Computed values

With GGA-PBEsol, we obtain for SnSiC (P-3m1, trigonal) (uniaxial strain ∥ [1-100]: +3%, transverse dimensions constant) a lowest zone-center optical phonon frequency (negative if imaginary) of 73.95 1/cm.